First-principles data

Q: What does HSE06+D3 give for Pb3Bi2Te2Se4 (R-3m)?
A: The total magnetic moment per atom is 0.00 μB/atom.

Task: estimate the DFT (r2SCAN) result for Y4NiB14 (P4/mnc).
Answer: Im ε_inter at ħω = 3 eV 8.2 and Im ε_inter at ħω = 5 eV 7.7

Task: estimate the DFT (r2SCAN) result for Pd2PtAl (Fmmm).
Answer: nearest-neighbour Pd–Al distance 2.51 Å and nearest-neighbour Pt–Al distance 2.51 Å

Q: What does r²SCAN+U give for CoNbO4 (C2/m, No. 12) (temp. 300 K)?
A: The 50% thermal conductivity accumulation frequency is 85 cm⁻¹ and the 90% thermal conductivity accumulation frequency is 239 cm⁻¹.